First-principles data

We ran r2SCAN+SOC on RbCu2TaTe4 (space group Ama2) (remark: The undoped crystal's own electrons and holes change the coefficient by 10 μV/K or more up to 10¹⁸ per cm³ at 900 K, and the second set's often at heavier doping and lower temperature too. Those values hang on the gap, and on giving electrons and holes the same relaxation time. r2SCAN usually makes a gap too narrow. HSE06 gives these bands a gap of 1.70 eV) and found that its undoped conductivity over relaxation time (a, 900 K) is 0.0055 ×10¹⁸ per Ω m s, its undoped conductivity over relaxation time (b, 900 K) is 0.0014 ×10¹⁸ per Ω m s and its undoped conductivity over relaxation time (c, 900 K) is 0.0038 ×10¹⁸ per Ω m s.
We ran r2SCAN+SOC on the rhodium indium lead sulfide Rh<sub>3</sub>InPbS<sub>2</sub> (space group R-3m) (remark: The undoped crystal's own electrons and holes change the coefficient by 10 μV/K or more up to 10²¹ per cm³ at 300 K, up to 10²¹ at 600 K and up to 10²¹ at 900 K, and the second set's often at heavier doping and lower temperature too. Those values, of which some even have their sign reversed, hang on the overlap, and on giving electrons and holes the same relaxation time. r2SCAN can close a real gap. HSE06 gives these bands no gap) and found that its undoped conductivity over relaxation time (300 K) is 70 ×10¹⁸ per Ω m s, its undoped conductivity over relaxation time (600 K) is 74 ×10¹⁸ per Ω m s and its undoped conductivity over relaxation time (900 K) is 80 ×10¹⁸ per Ω m s.
We ran r2SCAN+SOC on anatase-type tantalum oxide nitride and found that its undoped conductivity over relaxation time (a, 900 K) is 4.7e-05 ×10¹⁸ per Ω m s and its undoped conductivity over relaxation time (c, 900 K) is 1.1e-05 ×10¹⁸ per Ω m s.
When LaAs<sub>2</sub>P<sub>3</sub> (space group P2<sub>1</sub>/m) is calculated with r2SCAN+SOC (remark: The undoped crystal's own electrons and holes change the coefficient by 10 μV/K or more up to 10²⁰ per cm³ at 300 K, up to 10²⁰ at 600 K and up to 10²⁰ at 900 K, and the second set's often at heavier doping and lower temperature too. Those values, of which some even have their sign reversed, hang on the overlap, and on giving electrons and holes the same relaxation time. r2SCAN can close a real gap. HSE06 gives these bands a gap of 0.09 eV), the undoped conductivity over relaxation time (300 K) is 4.8 ×10¹⁸ per Ω m s, the undoped conductivity over relaxation time (600 K) is 8.7 ×10¹⁸ per Ω m s and the undoped conductivity over relaxation time (900 K) is 13 ×10¹⁸ per Ω m s.
We ran HSE06+SOC on the strontium bismuth copper selenide SrBiCuSe<sub>3</sub> (space group P2<sub>1</sub>/m) and found that its undoped conductivity over relaxation time (best conducting, 600 K) is 0.0042 ×10¹⁸ per Ω m s, its undoped conductivity over relaxation time (best conducting, 900 K) is 0.11 ×10¹⁸ per Ω m s, its undoped conductivity over relaxation time (second, 600 K) is 0.00099 ×10¹⁸ per Ω m s, its undoped conductivity over relaxation time (second, 900 K) is 0.025 ×10¹⁸ per Ω m s, its undoped conductivity over relaxation time (third, 600 K) is 3.6e-05 ×10¹⁸ per Ω m s and its undoped conductivity over relaxation time (third, 900 K) is 0.0017 ×10¹⁸ per Ω m s.
When low-temperature monoclinic barium bismuth oxide (space group P2<sub>1</sub>/c) is calculated with r2SCAN+SOC (remark: The undoped crystal's own electrons and holes change the coefficient by 10 μV/K or more up to 10¹⁸ per cm³ at 300 K, up to 10²⁰ at 600 K and up to 10²⁰ at 900 K, and the second set's often at heavier doping and lower temperature too. Those values, of which some even have their sign reversed, hang on the gap, and on giving electrons and holes the same relaxation time. r2SCAN usually makes a gap too narrow. HSE06 gives these bands a gap of 0.60 eV), the undoped conductivity over relaxation time (best conducting, 300 K) is 0.060 ×10¹⁸ per Ω m s, the undoped conductivity over relaxation time (best conducting, 600 K) is 1.4 ×10¹⁸ per Ω m s, the undoped conductivity over relaxation time (best conducting, 900 K) is 4.9 ×10¹⁸ per Ω m s, the undoped conductivity over relaxation time (second, 300 K) is 0.042 ×10¹⁸ per Ω m s, the undoped conductivity over relaxation time (second, 600 K) is 1.0 ×10¹⁸ per Ω m s and the undoped conductivity over relaxation time (second, 900 K) is 3.8 ×10¹⁸ per Ω m s.
We ran HSE06+SOC on Al<sub>2</sub>GeS (space group I-42d) and found that its undoped conductivity over relaxation time (a, 900 K) is 0.00023 ×10¹⁸ per Ω m s and its undoped conductivity over relaxation time (c, 900 K) is 0.00026 ×10¹⁸ per Ω m s.
When the palladium zinc selenide Pd<sub>5</sub>ZnSe (space group P4/mmm) is calculated with HSE06+SOC, the undoped conductivity over relaxation time (a, 300 K) is 150 ×10¹⁸ per Ω m s, the undoped conductivity over relaxation time (a, 600 K) is 150 ×10¹⁸ per Ω m s, the undoped conductivity over relaxation time (a, 900 K) is 160 ×10¹⁸ per Ω m s, the undoped conductivity over relaxation time (c, 300 K) is 280 ×10¹⁸ per Ω m s, the undoped conductivity over relaxation time (c, 600 K) is 280 ×10¹⁸ per Ω m s and the undoped conductivity over relaxation time (c, 900 K) is 280 ×10¹⁸ per Ω m s.
When BaAu<sub>2</sub>GeTe<sub>4</sub> (space group I222) is calculated with r2SCAN+SOC (remark: The undoped crystal's own electrons and holes change the coefficient by 10 μV/K or more up to 10¹⁹ per cm³ at 300 K, up to 10²⁰ at 600 K and up to 10²⁰ at 900 K, and the second set's often at heavier doping and lower temperature too. Those values hang on the overlap, and on giving electrons and holes the same relaxation time. r2SCAN can close a real gap. HSE06 gives these bands a gap of 0.11 eV), the undoped conductivity over relaxation time (300 K) is 3.1 ×10¹⁸ per Ω m s, the undoped conductivity over relaxation time (600 K) is 5.3 ×10¹⁸ per Ω m s and the undoped conductivity over relaxation time (900 K) is 7.6 ×10¹⁸ per Ω m s.
We ran r2SCAN+SOC on the barium antimonide BaSb<sub>2</sub> (space group P2<sub>1</sub>/m) (remark: The undoped crystal's own electrons and holes change the coefficient by 10 μV/K or more up to 10²⁰ per cm³ at 300 K, up to 10²⁰ at 600 K and up to 10²⁰ at 900 K, and the second set's often at heavier doping and lower temperature too. Those values, of which some even have their sign reversed, hang on the overlap, and on giving electrons and holes the same relaxation time. r2SCAN can close a real gap) and found that its undoped conductivity over relaxation time (third, 300 K) is 6.2 ×10¹⁸ per Ω m s, its undoped conductivity over relaxation time (third, 600 K) is 7.0 ×10¹⁸ per Ω m s and its undoped conductivity over relaxation time (third, 900 K) is 9.0 ×10¹⁸ per Ω m s.
When Sn<sub>3</sub>SeS<sub>2</sub> (space group P-3m1) is calculated with r2SCAN+SOC (remark: The undoped crystal's own electrons and holes change the coefficient by 10 μV/K or more up to 10¹⁹ per cm³ at 300 K, up to 10²⁰ at 600 K and up to 10²⁰ at 900 K, and the second set's often at heavier doping and lower temperature too. Those values, of which some even have their sign reversed, hang on the gap, and on giving electrons and holes the same relaxation time. r2SCAN usually makes a gap too narrow. HSE06 gives these bands a gap of 0.16 eV), the undoped conductivity over relaxation time (a, 300 K) is 0.59 ×10¹⁸ per Ω m s, the undoped conductivity over relaxation time (a, 600 K) is 5.6 ×10¹⁸ per Ω m s, the undoped conductivity over relaxation time (a, 900 K) is 14 ×10¹⁸ per Ω m s and the undoped conductivity over relaxation time (c, 900 K) is 14 ×10¹⁸ per Ω m s.
We ran r2SCAN+SOC on tetragonal perovskite strontium tantalum oxynitride (remark: The undoped crystal's own electrons and holes change the coefficient by 10 μV/K or more up to 10¹⁸ per cm³ at 900 K, and the second set's often at heavier doping and lower temperature too. Those values hang on the gap, and on giving electrons and holes the same relaxation time. r2SCAN usually makes a gap too narrow. HSE06 gives these bands a gap of 1.94 eV) and found that its undoped conductivity over relaxation time (600 K) is 0.00015 ×10¹⁸ per Ω m s and its undoped conductivity over relaxation time (900 K) is 0.013 ×10¹⁸ per Ω m s.
When ordered Ba<sub>0.5</sub>Sr<sub>0.25</sub>Ca<sub>0.25</sub>Te (space group P2/m) is calculated with r2SCAN+SOC, the undoped conductivity over relaxation time (best conducting, 900 K) is 0.00030 ×10¹⁸ per Ω m s, the undoped conductivity over relaxation time (second, 900 K) is 0.00029 ×10¹⁸ per Ω m s and the undoped conductivity over relaxation time (third, 900 K) is 0.00029 ×10¹⁸ per Ω m s.
When terbium oxide telluride (space group I4/mmm) is calculated with r2SCAN+SOC, the undoped conductivity over relaxation time (900 K) is 0.0027 ×10¹⁸ per Ω m s.
When the lanthanum molybdenum nitride La<sub>3</sub>MoN<sub>5</sub> (space group I4/mcm) is calculated with HSE06+SOC, the undoped conductivity over relaxation time (a, 900 K) is 0.0023 ×10¹⁸ per Ω m s and the undoped conductivity over relaxation time (c, 900 K) is 0.00082 ×10¹⁸ per Ω m s.
When LaCuSi (space group P63/mmc) is calculated with HSE06+SOC, the undoped conductivity over relaxation time (300 K) is 140 ×10¹⁸ per Ω m s, the undoped conductivity over relaxation time (600 K) is 140 ×10¹⁸ per Ω m s and the undoped conductivity over relaxation time (900 K) is 140 ×10¹⁸ per Ω m s.
We ran HSE06+SOC on Sr3Mg2Cu2Sb4 (space group P-3m1) and found that its undoped conductivity over relaxation time (a, 300 K) is 2.8e-05 ×10¹⁸ per Ω m s, its undoped conductivity over relaxation time (a, 600 K) is 0.026 ×10¹⁸ per Ω m s, its undoped conductivity over relaxation time (a, 900 K) is 0.31 ×10¹⁸ per Ω m s, its undoped conductivity over relaxation time (c, 300 K) is 2.5e-06 ×10¹⁸ per Ω m s, its undoped conductivity over relaxation time (c, 600 K) is 0.0018 ×10¹⁸ per Ω m s and its undoped conductivity over relaxation time (c, 900 K) is 0.020 ×10¹⁸ per Ω m s.
When 2-manganese tetraphosphide (space group P-1) is calculated with r2SCAN+SOC (remark: The undoped crystal's own electrons and holes change the coefficient by 10 μV/K or more up to 10¹⁸ per cm³ at 600 K and up to 10²⁰ at 900 K, and the second set's often at heavier doping and lower temperature too. Those values, of which some even have their sign reversed, hang on the gap, and on giving electrons and holes the same relaxation time. r2SCAN usually makes a gap too narrow. HSE06 gives these bands a gap of 1.52 eV), the undoped conductivity over relaxation time (best conducting, 300 K) is 1.8e-05 ×10¹⁸ per Ω m s, the undoped conductivity over relaxation time (best conducting, 600 K) is 0.026 ×10¹⁸ per Ω m s, the undoped conductivity over relaxation time (best conducting, 900 K) is 0.39 ×10¹⁸ per Ω m s, the undoped conductivity over relaxation time (second, 300 K) is 1e-05 ×10¹⁸ per Ω m s, the undoped conductivity over relaxation time (second, 600 K) is 0.020 ×10¹⁸ per Ω m s and the undoped conductivity over relaxation time (second, 900 K) is 0.34 ×10¹⁸ per Ω m s.
When the silver indium fluoride Ag<sub>2</sub>InF<sub>5</sub> (space group Cmcm) is calculated with r2SCAN+SOC (remark: The undoped crystal's own electrons and holes change the coefficient by 10 μV/K or more up to 10¹⁸ per cm³ at 900 K, and the second set's often at heavier doping and lower temperature too. Those values hang on the gap, and on giving electrons and holes the same relaxation time. r2SCAN usually makes a gap too narrow. HSE06 gives these bands a gap of 2.95 eV; The holes are so heavy that they may hop rather than move in bands, which the calculation assumes), the undoped conductivity over relaxation time (900 K) is 0.0012 ×10¹⁸ per Ω m s.
When La2PdS3 (space group C2/c) is calculated with r2SCAN+SOC, the undoped conductivity over relaxation time (best conducting, 900 K) is 0.0057 ×10¹⁸ per Ω m s, the undoped conductivity over relaxation time (second, 900 K) is 0.0020 ×10¹⁸ per Ω m s and the undoped conductivity over relaxation time (third, 900 K) is 0.0012 ×10¹⁸ per Ω m s.
We ran r2SCAN+SOC on the barium calcium silicide BaCaSi (space group P4/nmm) (remark: The undoped crystal's own electrons and holes change the coefficient by 10 μV/K or more up to 10¹⁸ per cm³ at 300 K, up to 10²⁰ at 600 K and up to 10²⁰ at 900 K, and the second set's often at heavier doping and lower temperature too. Those values, of which some even have their sign reversed, hang on the gap, and on giving electrons and holes the same relaxation time. r2SCAN usually makes a gap too narrow. HSE06 gives these bands a gap of 0.44 eV) and found that its undoped conductivity over relaxation time (300 K) is 0.040 ×10¹⁸ per Ω m s, its undoped conductivity over relaxation time (600 K) is 0.69 ×10¹⁸ per Ω m s and its undoped conductivity over relaxation time (900 K) is 2.2 ×10¹⁸ per Ω m s.
We ran HSE06+SOC on E-phase TiNiSi and found that its undoped conductivity over relaxation time (a, 300 K) is 17 ×10¹⁸ per Ω m s, its undoped conductivity over relaxation time (a, 600 K) is 19 ×10¹⁸ per Ω m s, its undoped conductivity over relaxation time (a, 900 K) is 23 ×10¹⁸ per Ω m s, its undoped conductivity over relaxation time (b, 300 K) is 33 ×10¹⁸ per Ω m s, its undoped conductivity over relaxation time (b, 600 K) is 38 ×10¹⁸ per Ω m s and its undoped conductivity over relaxation time (b, 900 K) is 46 ×10¹⁸ per Ω m s.
We ran r2SCAN+SOC on the copper niobium oxide CuNbO<sub>3</sub> (space group P2<sub>1</sub>/c) (remark: The undoped crystal's own electrons and holes change the coefficient by 10 μV/K or more up to 10¹⁸ per cm³ at 600 K and up to 10²⁰ at 900 K, and the second set's often at heavier doping and lower temperature too. Those values, of which some even have their sign reversed, hang on the gap, and on giving electrons and holes the same relaxation time. r2SCAN usually makes a gap too narrow. HSE06 gives these bands a gap of 1.80 eV) and found that its undoped conductivity over relaxation time (best conducting, 600 K) is 0.0070 ×10¹⁸ per Ω m s, its undoped conductivity over relaxation time (best conducting, 900 K) is 0.18 ×10¹⁸ per Ω m s, its undoped conductivity over relaxation time (second, 600 K) is 0.0069 ×10¹⁸ per Ω m s, its undoped conductivity over relaxation time (second, 900 K) is 0.17 ×10¹⁸ per Ω m s, its undoped conductivity over relaxation time (third, 600 K) is 0.0027 ×10¹⁸ per Ω m s and its undoped conductivity over relaxation time (third, 900 K) is 0.086 ×10¹⁸ per Ω m s.
When Cd4TeSe2S (space group I-42m) is calculated with r2SCAN+SOC (remark: The undoped crystal's own electrons and holes change the coefficient by 10 μV/K or more up to 10¹⁸ per cm³ at 900 K, and the second set's often at heavier doping and lower temperature too. Those values hang on the gap, and on giving electrons and holes the same relaxation time. r2SCAN usually makes a gap too narrow. HSE06 gives these bands a gap of 1.43 eV), the undoped conductivity over relaxation time (600 K) is 0.00019 ×10¹⁸ per Ω m s and the undoped conductivity over relaxation time (900 K) is 0.0099 ×10¹⁸ per Ω m s.